- stannite CdCu₂GeTe₄, at 2 GPa: DFT (PBEsol) volume 27 Å³ per atom
- AmSi2O2N2 (space group P1): DFT (r2SCAN) volume 13 Å³ per atom
- InGa3PSb3 (space group Amm2): DFT (r2SCAN) volume 28 Å³ per atom
- sodium silver iodide (Na₄AgI₅) (space group Immm): DFT (PBEsol) volume 31 Å³ per atom